AMSET without the carriers' screening of phonons (r2SCAN's bands fitted to HSE06's, with spin-orbit coupling) predicts that magnesium antimonide (MgSb$_2$) (I4$_1$22) (temperature: 300, bands: hse06, carriers: electrons, doping: 19) has a μ$_e$ (AMSET, 300 K) of 354 cm² V⁻¹ s⁻¹, an AMSET electron mobility along the second-best axis at 300 K of 420 cm² V⁻¹ s⁻¹, a relative contribution of polar optical phonons to electron scattering in the pure crystal at 300 K of 87 %, an inverse electron lifetime due to polar phonons in the impurity-free crystal at 300 K of 19.1 per ps, an electron mobility at n = 10¹⁹ cm⁻³ and 300 K (AMSET) of 242 cm² V⁻¹ s⁻¹ and an electrical conductivity at an electron concentration of 10¹⁹ cm⁻³ and 300 K (AMSET) of 388 S/cm.